Calculated properties

| Compound | Method | Mean atoms-in-molecules (AIM) basin volume for Li [Å3] | Mean atoms-in-molecules (AIM) basin volume for Ge [Å3] | Mean atoms-in-molecules (AIM) basin volume for V [Å3] | Mean atoms-in-molecules (AIM) basin volume for O [Å3] |
|---|---|---|---|---|---|
| clinopyroxene LiGe2VO6 | r²SCAN+U | 3.2 | 7.6 | 8.0 | 14.0 |